AlCs<sub>2</sub>I<sub>6</sub>Li (P4/mmm, no. 123); DFT (PBEsol); volume of the conventional unit cell (Z = 1): 382.4 Å³
rock-salt silver bromide; DFT (PBEsol); volume of the conventional unit cell (8 atoms): 182.6 Å³
K2As2P (Fmmm); r2SCAN+rVV10; volume of the conventional unit cell: 1196 Å³; number of formula units Z: 8
aluminum bromide (P2<sub>1</sub>/c, no. 14); vdW-DF3-opt2; volume of the conventional unit cell: 504.0 Å³; number of atoms in the cell: 16
Pb2ZrTiO6 (P4mm); hybrid DFT (HSE06); volume of the conventional unit cell (10 atoms): 138.0 Å³; volume per atom: 13.80 Å³
Ba2Sr2Ni8V7MoO32 (P1); r2SCAN+U; volume of the conventional unit cell: 631.8 Å³; number of atoms in the cell: 52; volume per atom: 12.15 Å³
D024 ZrPd3 (P63/mmc); BEEF-vdW; volume of the conventional unit cell: 266.6 Å³; number of formula units Z: 4
NaLiAu2F8 (C2/m); hybrid DFT (HSE06); volume of the conventional unit cell (24 atoms): 355.0 Å³
Lu<sub>2</sub>N<sub>3</sub>Zr (P-3m1, no. 164); SevenNet-l3i5 (machine-learned potential); volume of the conventional unit cell (6 atoms): 77.56 Å³; volume per atom: 12.93 Å³
HfIr<sub>2</sub>Sc<sub>2</sub> (P-3m1, no. 164); DFT (r2SCAN); volume of the conventional unit cell: 98.51 Å³; number of formula units Z: 1
BiGe<sub>2</sub>SbTe<sub>5</sub> (P3m1, no. 156); DFT-LDA; volume of the conventional unit cell (9 atoms): 257.4 Å³
Ba2PdGe3 (Fmmm); DFT (r2SCAN); volume of the conventional unit cell (Z = 8): 1305 Å³; volume per atom: 27.19 Å³